Computed values

With DFT (r2SCAN), we obtain for MgCuBaSe3 (space group Cmcm) a single-crystal elastic constant C44 of 16.7 GPa, a single-crystal elastic constant C55 of 15.3 GPa and a single-crystal elastic constant C66 of 30.0 GPa.

Calculations on dithallium oxide (space group R-3m) with r2SCAN+rVV10 yield a single-crystal elastic constant C11 of 61.4 GPa, a single-crystal elastic constant C12 of 27.5 GPa, a single-crystal elastic constant C13 of 16.1 GPa, a single-crystal elastic constant C33 of 33.6 GPa, a single-crystal elastic constant C44 of 11.6 GPa and a single-crystal elastic constant C14 of 3.1 GPa.